DFT results

When IrRb<sub>2</sub>F<sub>6</sub> in P-3m1 is calculated with DFT-PBE, the cell volume is 159.4 Å³ and the number of atoms in the cell is 9.

When cubic perovskite cesium magnesium chloride in Pm-3m is calculated with DFT-HSE06, the cell volume (Z = 1) is 131.7 Å³.

We ran r²SCAN+rVV10 on marcasite-type RuSb2 in Pnnm and found that its cell volume (Z = 2) is 127.6 Å³ and its volume per atom is 21.27 Å³.

When PtTbGe<sub>2</sub> in Immm is calculated with DFT-PBE, the unit cell volume is 632.0 Å³, the number of formula units Z is 8 and the volume per atom is 19.75 Å³.

When wolframite-type scandium niobate in P2/c is calculated with DFT-PBEsol, the unit cell volume (Z = 2) is 138.4 Å³ and the volume per atom is 11.53 Å³.

We ran DFT (LDA) on PCl3 in P63 and found that its cell volume is 202.2 Å³ and its number of atoms in the cell is 8.

When Cu<sub>7</sub>O<sub>6</sub> in R-3m is calculated with DFT-r2SCAN, the unit cell volume (hexagonal axes) is 499.2 Å³ and the number of formula units Z is 3.

When ordered MgIn<sub>1.75</sub>Al<sub>0.25</sub> in P-3m1 is calculated with DFT-r2SCAN, the cell volume V is 281.6 Å³ and the number of atoms in the cell is 12.

When Ga<sub>3</sub>Zn<sub>2</sub>Pt<sub>3</sub>LiK in P4/nmm is calculated with r²SCAN+rVV10, the unit cell volume (Z = 2) is 354.0 Å³.

We ran DFT-PBEsol on Ru<sub>2</sub>Ti in Cmcm and found that its volume of the unit cell is 168.8 Å³ and its number of formula units Z is 4.

When NbCoAl5 in P4/mmm is calculated with DFT-r2SCAN, the unit-cell volume is 106.0 Å³, the number of formula units Z is 1 and the volume per atom is 15.14 Å³.

When Hg2STe in R3m is calculated with DFT (LDA), the conventional cell volume (hexagonal axes) is 345.8 Å³ and the number of formula units Z is 3.

When copper titanate in Cc is calculated with r²SCAN+U, the unit cell volume is 205.8 Å³ and the number of atoms in the cell is 20.

When Ir<sub>7</sub>Ag in P4/mmm is calculated with BLYP, the unit cell volume is 126.6 Å³ and the number of atoms in the cell is 8.

When ordered Ag<sub>2</sub>Te<sub>0.5</sub>S<sub>0.5</sub> in C2/c is calculated with DFT-r2SCAN, the volume of the conventional unit cell is 543.4 Å³ and the number of atoms in the cell is 24.

When NiLaPS in P4/nmm is calculated with MACE-MPA-0 (machine-learned potential) (remark: doubtful: it relaxed to a cell whose proportions differ from the given one's by over 8%), the volume of the unit cell (8 atoms) is 154.4 Å³.

We ran PET-MAD-S 1.6 (machine-learned potential) on AlIn<sub>5</sub>P<sub>6</sub> in Pm and found that its volume of the unit cell (Z = 1) is 297.2 Å³.

When LuAg40Sb7S32 in #8 is calculated with r²SCANh, the conventional cell volume is 3416 Å³ and the number of atoms in the cell is 160.

We ran rev-vdW-DF2 on orthorhombic strontium plumbate in Pnma and found that its cell volume V is 301.2 Å³ and its number of formula units Z is 4.

When RuPt in P-6m2 is calculated with DFT-PBEsol, the unit cell volume (2 atoms) is 28.40 Å³.

We ran Stillinger-Weber (force field) on ordered ZnS<sub>0.8</sub>Se<sub>0.2</sub> in R3m and found that its cell volume (hexagonal axes) is 613.1 Å³ and its number of atoms in the cell is 30.

We ran DFT-r2SCAN on Ba2Mo2N5 in C2/m and found that its cell volume V (Z = 2) is 302.2 Å³.

When LiMg6InO8 in I4/mmm is calculated with r²SCAN+rVV10, the unit cell volume (Z = 2) is 305.6 Å³.

When tin monosulfide in P4<sub>2</sub>/mmc is calculated with DFT-r2SCAN, the cell volume is 105.3 Å³, the number of formula units Z is 2 and the volume per atom is 26.34 Å³.